DFT results

We ran DFT-HSE06 on Rb2BeMnS4 (space group Fddd) and found that its calculated band gap is 1.47 eV.

We ran DFT-HSE06 on the random-alloy phase of BaSn0.5Zr0.5(PO4)2 (space group C2/m) and found that its calculated band gap is 6.17 eV.

When La6AgGa2 (space group Immm) is calculated with DFT-r2SCAN, the mean Bader charge (La) is 0.80 e, the mean Bader charge (Ag) is -1.76 e and the mean Bader charge (Ga) is -1.51 e.

We ran r2SCAN+U on MnCr2RuO8 (space group Cmmm) and found that its formation energy is -1.82 eV/atom.

When LaZr4S8 (space group R-3m) is calculated with DFT-r2SCAN, the volume is 24.3 Å³/atom.

We ran r2SCAN+rVV10 on Rb5GaCl6 (space group C2/m) and found that its band centre from the valence band top (filled shells, Cl 3p) is -1.54 eV.

When 1T-SnSe2 (space group P-3m1) is calculated with vdW-DF-cx, the density is 5.96 g/cm³ and the energy above competing phases is -24 meV/atom. Measurements on it find a density of 6.01 g/cm³ (trigonal).

When LaGaTeSe (space group Pm) (superlattice with 2/2 periodicity) is calculated with LDA+SOC, the hole mass (harmonic mean over directions) is 0.381 m_e.

When WFe4Pd (space group F-43m) is calculated with DFT-r2SCAN, the mean Bader charge (W) is 0.52 e, the mean Bader charge (Fe) is 0.02 e and the mean Bader charge (Pd) is -0.60 e.

We ran DFT-r2SCAN on cubic indium mononitride and found that its bulk modulus is 139 GPa. As measured, InN (wurtzite, P63mc) has a bulk modulus of 139 GPa (from measured elastic constants).

When Nd3BiO4Cl4 (space group Pmm2) is calculated with DFT-r2SCAN (remark: 4f levels left out), the energy above hull is 0.0 meV/atom, the density is 6.26 g/cm³ and the formation energy with spin-orbit coupling is -2.873 eV/atom.

When Ce4OS4Cl2 (space group Cmc21) is calculated with DFT-r2SCAN, the other spins edge below the valence band top is 1.61 eV and the other spins edge above the conduction band bottom is 0.69 eV.

When Bi2MnTe4 (manganese bismuth telluride) (space group R-3m) is calculated with LAK, Reuss's bound, as under hydrostatic pressure, the bulk modulus is 24 GPa.

We ran DFT-HSE06 on CdBe2Te3 (space group Cc) and found that its calculated least direct gap is 2.98 eV and its density is 5.46 g/cm³.

We ran DFT-r2SCAN on a (100)-oriented surface of Ti7TaC8 (space group Fm-3m) and found that its adsorption energy of O by r2SCAN is 0.035 eV.

When LaNi2Ge (space group P63/mmc) is calculated with DFT-r2SCAN, the states at the Fermi level per eV per atom of its element (La 5d) is 0.69, the states at the Fermi level per eV per atom of its element (La 4f) is 0.059, the states at the Fermi level per eV per atom of its element (Ni 3d) is 0.56, the states at the Fermi level per eV per atom of its element (Ge 4s) is 0.020 and the states at the Fermi level per eV per atom of its element (Ge 4p) is 0.38.

We ran DFT-r2SCAN on NiCu2Al4 (space group I4/mmm) and found that its electrons per atom (filled shells, Ni 3d) is 9.0, its band centre from the Fermi level (filled shells, Ni 3d) is -2.52 eV, its electrons per atom (filled shells, Cu 3d) is 9.7, its band centre from the Fermi level (filled shells, Cu 3d) is -4.52 eV, its electrons per atom (filled shells, Al 3p) is 2.4 and its band centre from the Fermi level (filled shells, Al 3p) is -4.23 eV.

When chalcopyrite CuBSe2 (-3% biaxial strain parallel to (001)) is calculated with DFT-HSE06, the calculated band gap is 2.68 eV.

When YPd3(100) [Pm-3m] on a SrH2(011) [Pnma] substrate is calculated with r2SCAN+rVV10 (remark: this method failed a lab check: work of separation), the work of separation is 1.97 J/m².

We ran DFT-r2SCAN on Ti2Ni2Zn3 (space group R-3m) and found that its absorption of a small sphere in water (400 to 700 nm) is 15 μm²/μm³ and its absorption of a small sphere in water (700 to 1350 nm) is 4.1 μm²/μm³.

When a (100)-oriented surface of ZnNiP4O12 (space group C2/c) (top layer O, then PO, from the bulk band edges) is calculated with DFT-HSE06, the surface ionization energy is 9.78 eV.

When CeO2(110) [Fm-3m] on a Rb2Se(110) [Fm-3m] substrate is calculated with r2SCAN+rVV10, the work of separation is 0.958 J/m², the shortest distance across is 2.82 Å and the interface dipole is 0.520 eV.

When NaDyS2 (space group R-3m) is calculated with r2SCAN shifted to the HSE06 gap, the refractive index at long wavelengths is 2.21, the electronic permittivity is 4.87, the refractive index at 589 nm is 2.31, the birefringence at long wavelengths is 0.113, the birefringence at 589 nm is 0.138 and the Abbe number is 16.

We ran DFT-r2SCAN on Zr6CO (space group R32) and found that its density is 6.42 g/cm³, its energy above competing phases is 51 meV/atom, its cohesive energy is 6.56 eV/atom and its states at Fermi level is 0.87 per eV per atom.

We ran DFT-r2SCAN on Pd8Cu2Al (space group C2/m) and found that its nearest neighbours (Pd–Cu) is 2.63 Å and its nearest neighbours (Pd–Al) is 2.65 Å.

We ran DFT-PBEsol on Fe2CuCo2NiCdGa (space group Pmm2) (3 + 3 superlattice) and found that its magnetic moment is 1.02 μB/atom.

When Zr2AlSn (space group P21/m) is calculated with DFT-r2SCAN, the electrons per atom (filled shells, Zr 4d) is 3.1, the band centre from the Fermi level (filled shells, Zr 4d) is -1.60 eV, the electrons per atom (filled shells, Al 3p) is 2.3, the band centre from the Fermi level (filled shells, Al 3p) is -2.46 eV, the electrons per atom (filled shells, Sn 5s) is 1.2 and the band centre from the Fermi level (filled shells, Sn 5s) is -8.09 eV.

We ran DFT-r2SCAN on Hf3InP (space group Cmcm) ([010] axis strained uniaxially by +2.4%) and found that its lattice constant a is 3.545 Å, its lattice constant b is 12.14 Å, its lattice constant c is 9.703 Å, its density is 10.83 g/cm³, its mean distance to the nearest neighbour is 2.594 Å and its shortest distance from Hf to its first shell of neighbours is 2.472 Å.

When a dilute B solute on N's site in MoN (space group P63/mmc) is calculated with DFT-r2SCAN (remark: with a chemical potential of -1.09 eV for the replaced atom), the heat of solution from its element is -0.98 eV.

When non-crystalline H0.5B0.2N0.18C0.12 (2.376 g/cm3) is calculated with r2SCAN+rVV10 (remark: a learned potential made the glass; the glass is under strong stress; this method failed its lab check; its conductivities tend to be low), the Allen-Feldman thermal conductivity (600 K) is 2.19 W/(m K).

When Si6BAs (space group R3m) is calculated with DFT-r2SCAN, the volume is 18.4 Å³/atom.

We ran RS-DDH on RbNaCdTe2 (space group Cccm) and found that its calculated band gap is 2.51 eV.